Computed values

## TlBi2 (P6/mmm)
LDA results
volume of the conventional unit cell: 90.48 Å³
number of atoms in the cell: 3
volume per atom: 30.16 Å³

## ScGaAs2O8 (P-4)
GGA-PBEsol results
volume of the unit cell (Z = 1): 220.0 Å³

## Ga4GeSb2Te (I-42m)
r2SCAN+rVV10 results
cell volume (Z = 2): 437.9 Å³

## tetragonal thallium indium diselenide
r2SCAN0 results
conventional cell volume: 458.1 Å³
number of formula units Z: 4
volume per atom: 28.63 Å³

## corundum-type indium oxide
BLYP results
conventional cell volume (hexagonal axes): 411.8 Å³
number of atoms in the cell: 30
volume per atom: 13.73 Å³

## Mg2TiHfO6 (R3)
GGA-PBEsol results
unit cell volume (hexagonal axes): 324.1 Å³
number of formula units Z: 3

## Ca5In2Sb6 (Pbam)
r²SCAN results
unit cell volume: 801.1 Å³
number of atoms in the cell: 26

## Sc3Rh2Au2 (I4/mmm)
r²SCAN results
cell volume V: 243.5 Å³
number of formula units Z: 2